First-principles data

formula & symmetry & method & result \\
\hline
rhombohedral La$_{8}$PtAs$_{3}$Te$_{4}$ & R$\bar{3}$m & r2SCAN+rVV10 & E$_{F}$-referenced center of mass of the occupied As 4s partial DOS -10.50 eV; electron occupation of the 4p subshell per arsenic atom 3.8; E$_{F}$-referenced center of mass of the occupied As 4p partial DOS -2.51 eV; electron occupation of the 5s subshell per tellurium atom 1.6; E$_{F}$-referenced center of mass of the occupied Te 5s partial DOS -11.83 eV; electron occupation of the 5p subshell per tellurium atom 4.4 \\
monoclinic La$_{6}$Sb$_{3}$AsSe$_{2}$ & C2/m & r2SCAN+rVV10 & E$_{F}$-referenced center of mass of the occupied Sb 5p partial DOS -2.24 eV; electron occupation of the 4s subshell per arsenic atom 1.5; E$_{F}$-referenced center of mass of the occupied As 4s partial DOS -10.49 eV; electron occupation of the 4p subshell per arsenic atom 3.8; E$_{F}$-referenced center of mass of the occupied As 4p partial DOS -2.52 eV; electron occupation of the 4p subshell per selenium atom 4.5 \\
tetragonal LaPdGeP & P4/nmm & DFT-r2SCAN & E$_{F}$-referenced center of mass of the occupied Ge 4s partial DOS -9.13 eV; electron occupation of the 4p subshell per germanium atom 2.7; E$_{F}$-referenced center of mass of the occupied Ge 4p partial DOS -3.60 eV; electron occupation of the 3p subshell per phosphorus atom 3.7; E$_{F}$-referenced center of mass of the occupied P 3p partial DOS -2.62 eV \\
orthorhombic NpCo$_{2}$GeC & Cmcm & DFT-r2SCAN & E$_{F}$-referenced center of mass of the occupied Ge 4s partial DOS -9.41 eV; electron occupation of the 4p subshell per germanium atom 2.9; E$_{F}$-referenced center of mass of the occupied Ge 4p partial DOS -3.60 eV; electron occupation of the 2p subshell per carbon atom 3.0; E$_{F}$-referenced center of mass of the occupied C 2p partial DOS -4.18 eV \\
orthorhombic Y$_{7}$SbS$_{5}$ & Cmcm & DFT-r2SCAN & E$_{F}$-referenced center of mass of the occupied S 3p partial DOS -5.39 eV \\
orthorhombic AgIn$_{3}$Bi$_{2}$ & Cmcm & r2SCAN+rVV10 & E$_{F}$-referenced center of mass of the occupied Bi 6s partial DOS -10.76 eV; electron occupation of the 6p subshell per bismuth atom 3.1; E$_{F}$-referenced center of mass of the occupied Bi 6p partial DOS -2.98 eV \\
rhombohedral CaGa$_{2}$Sb$_{2}$ & R$\bar{3}$m & r2SCAN+rVV10 & E$_{F}$-referenced center of mass of the occupied Sb 5p partial DOS -3.21 eV \\
monoclinic CsAgPaTe$_{4}$ & P2$_{1}$/m & r2SCAN+rVV10 & E$_{F}$-referenced center of mass of the occupied Pa 5f partial DOS -1.53 eV; electron occupation of the 5s subshell per tellurium atom 1.8; E$_{F}$-referenced center of mass of the occupied Te 5s partial DOS -11.26 eV; electron occupation of the 5p subshell per tellurium atom 4.4; E$_{F}$-referenced center of mass of the occupied Te 5p partial DOS -2.72 eV \\
RbCuPuTe2Se & P21/m & r2SCAN+rVV10 & E$_{F}$-referenced center of mass of the occupied Se 4p partial DOS -2.56 eV \\
Ag$_{2}$EuSrSb$_{2}$ & #164 & r2SCAN+rVV10 & E$_{F}$-referenced center of mass of the occupied Sb 5s partial DOS -10.00 eV; electron occupation of the 5p subshell per antimony atom 4.3; E$_{F}$-referenced center of mass of the occupied Sb 5p partial DOS -2.84 eV \\
Y2MoCrC3 & Cm & DFT-r2SCAN & E$_{F}$-referenced center of mass of the occupied C 2p partial DOS -3.57 eV \\
tetragonal BaInBi$_{2}$ & P4/nmm & r2SCAN+rVV10 & E$_{F}$-referenced center of mass of the occupied Bi 6s partial DOS -10.80 eV; electron occupation of the 6p subshell per bismuth atom 3.7; E$_{F}$-referenced center of mass of the occupied Bi 6p partial DOS -2.28 eV \\
tetragonal Au$_{2}$InTe$_{4}$ & I4$_{1}$/amd & r2SCAN+rVV10 & E$_{F}$-referenced center of mass of the occupied Te 5s partial DOS -11.61 eV; electron occupation of the 5p subshell per tellurium atom 4.3; E$_{F}$-referenced center of mass of the occupied Te 5p partial DOS -3.12 eV \\
orthorhombic ZnMnScS$_{4}$ & Imma & DFT-r2SCAN & E$_{F}$-referenced center of mass of the occupied S 3p partial DOS -3.18 eV \\
orthorhombic Ba$_{2}$BiGeS$_{5}$ & Cmc2$_{1}$ & r2SCAN+rVV10 & E$_{F}$-referenced center of mass of the occupied Ge 4s partial DOS -9.23 eV; electron occupation of the 4p subshell per germanium atom 2.2; electron occupation of the 3p subshell per sulfur atom 4.9; E$_{F}$-referenced center of mass of the occupied S 3p partial DOS -3.45 eV \\
Ag2InSnSe4 & Pmn21 & r2SCAN+rVV10 & E$_{F}$-referenced center of mass of the occupied Sn 5s partial DOS -7.26 eV; electron occupation of the 5p subshell per tin atom 1.9; electron occupation of the 4p subshell per selenium atom 4.6; E$_{F}$-referenced center of mass of the occupied Se 4p partial DOS -3.47 eV \\
monoclinic Sc$_{6}$C$_{2}$AsS$_{3}$ & C2/m & DFT-r2SCAN & E$_{F}$-referenced center of mass of the occupied As 4p partial DOS -3.16 eV; electron occupation of the 3p subshell per sulfur atom 4.8; E$_{F}$-referenced center of mass of the occupied S 3p partial DOS -4.65 eV \\
monoclinic Au$_{5}$Ge$_{2}$Te$_{7}$ & C2 & r2SCAN+rVV10 & E$_{F}$-referenced center of mass of the occupied Te 5s partial DOS -11.87 eV; electron occupation of the 5p subshell per tellurium atom 4.3; E$_{F}$-referenced center of mass of the occupied Te 5p partial DOS -3.48 eV \\
RbEuGeS4 & P21 & r2SCAN+rVV10 & E$_{F}$-referenced center of mass of the occupied Ge 4s partial DOS -9.75 eV; electron occupation of the 4p subshell per germanium atom 2.2; electron occupation of the 3p subshell per sulfur atom 4.7; E$_{F}$-referenced center of mass of the occupied S 3p partial DOS -1.81 eV \\
EuAuP & P63/mmc & DFT-r2SCAN & E$_{F}$-referenced center of mass of the occupied P 3p partial DOS -3.71 eV \\
rhombohedral La$_{8}$PdAs$_{3}$Te$_{4}$ & R$\bar{3}$m & r2SCAN+rVV10 & E$_{F}$-referenced center of mass of the occupied Te 5p partial DOS -3.58 eV \\
orthorhombic BaYbCdSbP & Cmc2$_{1}$ & r2SCAN+rVV10 & E$_{F}$-referenced center of mass of the occupied Cd 4d partial DOS -9.72 eV; electron occupation of the 5s subshell per antimony atom 1.7; E$_{F}$-referenced center of mass of the occupied Sb 5s partial DOS -9.59 eV; electron occupation of the 5p subshell per antimony atom 4.5; E$_{F}$-referenced center of mass of the occupied Sb 5p partial DOS -2.57 eV; electron occupation of the 3p subshell per phosphorus atom 4.3 \\
Cu$_{2}$CeBa$_{2}$Te$_{5}$ & #12 & r2SCAN+rVV10 & E$_{F}$-referenced center of mass of the occupied Cu 3d partial DOS -2.26 eV; electron occupation of the 5s subshell per tellurium atom 1.8; E$_{F}$-referenced center of mass of the occupied Te 5s partial DOS -10.62 eV; electron occupation of the 5p subshell per tellurium atom 4.9; E$_{F}$-referenced center of mass of the occupied Te 5p partial DOS -2.20 eV \\